| crystal | space group | method | remark | result |
|---|---|---|---|---|
| BaAl2ZrO6 | I-42m | r²SCAN | - | cell volume (Z = 2) 214.5 Å³; volume per atom 10.72 Å³ |
| Pt3CuAg5 | Cmcm | r2SCAN+rVV10 | - | unit cell volume 563.4 Å³; number of atoms in the cell 36 |
| Cs3Pt | Pnma | r²SCAN | - | unit-cell volume 838.6 Å³; number of atoms in the cell 16; volume per atom 52.41 Å³ |
| AgCuSn | I4/mmm | MACE-MPA-0 (machine-learned potential) | - | unit cell volume (Z = 4) 226.7 Å³ |
| SnZrSe3Te | P3m1 | vdW-DF3-opt2 | - | unit cell volume (6 atoms) 161.1 Å³ |
| HfGeO4 | Cmmm | GGA-PBE | - | unit cell volume 136.3 Å³; number of formula units Z 2 |
| Dy2Pd2Cd | P4/mbm | r²SCAN | doubtful: the cell isn't fully relaxed | unit cell volume 223.4 Å³; number of formula units Z 2 |
| ordered Hg0.375Zn0.625SnP2 | C2 | r2SCAN+rVV10 | - | conventional cell volume 1494 Å³; number of atoms in the cell 64 |
| rock-salt BaTe | Fm-3m | PET-OMat-S (machine-learned potential) | - | cell volume V (8 atoms) 356.5 Å³ |
| BiSb3Si4O14 | R-3m | GGA-PBE | - | conventional cell volume (hexagonal axes, Z = 3) 717.1 Å³; volume per atom 10.86 Å³ |
| Ti4C2AsP | P-6m2 | r2SCAN-L | - | conventional cell volume (8 atoms) 104.0 Å³; volume per atom 12.99 Å³ |
| BaYOsO6 | P312 | r²SCAN | - | cell volume V 149.1 Å³; number of atoms in the cell 9 |
| Ba5Sb2OTe | P4/mmm | SevenNet-0 (machine-learned potential) | - | unit-cell volume (Z = 1) 354.5 Å³; volume per atom 39.39 Å³ |
| CdHgMn2Te4 | P3m1 | DFT-LDA | not the ground state | conventional cell volume 254.1 Å³; number of formula units Z 1; volume per atom 31.76 Å³ |
| Hf2SSe3 | P-1 | rVV10 | - | volume of the conventional unit cell 308.6 Å³; number of formula units Z 2 |
| ErScSb | P4/nmm | GGA-PBE | - | unit cell volume 151.7 Å³; number of atoms in the cell 6 |
| In3O2(OH)4F | P21/m | HSE06+D3 | - | volume of the conventional unit cell (Z = 2) 284.2 Å³ |
| Ge2Si3C3Sn2 | R3m | r²SCAN | - | volume of the unit cell (hexagonal axes) 503.3 Å³; number of atoms in the cell 30 |
| GeOF2 | Pnna | r2SCAN+rVV10 | - | unit cell volume 227.2 Å³; number of atoms in the cell 16 |
| Al3RhO6 | R-3 | r2SCAN+rVV10 | - | unit cell volume (hexagonal axes) 558.6 Å³; number of atoms in the cell 60 |
| matlockite-type PbBrF | - | r2SCAN+rVV10 | - | unit cell volume (Z = 2) 131.4 Å³; volume per atom 21.90 Å³ |
| Sn2SeS | P21/m | r2SCAN+rVV10 | - | unit cell volume 207.2 Å³; number of formula units Z 2 |
| CoTa2O6 | P42/mnm | GGA-PBEsol | - | unit cell volume 203.0 Å³; number of atoms in the cell 18 |
| Pb5Ge4Si3 | P3m1 | r²SCAN | - | cell volume V 343.6 Å³; number of formula units Z 1; volume per atom 28.64 Å³ |
| wurtzite HgS | - | PET-OMat-S (machine-learned potential) | - | unit-cell volume 108.1 Å³; number of atoms in the cell 4 |
| Si3As2S3 | P21/c | r2SCAN+rVV10 | - | unit cell volume 1439 Å³; number of atoms in the cell 64 |
| Zr2SnS2Se4 | P3m1 | HSE06+D3(BJ) | - | unit cell volume 208.1 Å³; number of atoms in the cell 9 |
| MgCd3Ge2 | Pn-3m | r²SCAN | - | unit cell volume 272.4 Å³; number of formula units Z 2 |
| Bi4As4O11S | Pc | r2SCAN+D4 | - | volume of the conventional unit cell 638.8 Å³; number of atoms in the cell 40 |
| C13H18N2O4 | P-1 | r2SCAN+rVV10 | - | conventional cell volume 664.5 Å³; number of atoms in the cell 74 |
| Nb5Al | Cmmm | PET-OMat-S (machine-learned potential) | - | unit cell volume (12 atoms) 215.0 Å³ |
| La4Hf3O12 | R-3 | MACE-MPA-0 (machine-learned potential) | - | unit cell volume (hexagonal axes) 785.5 Å³; number of atoms in the cell 57 |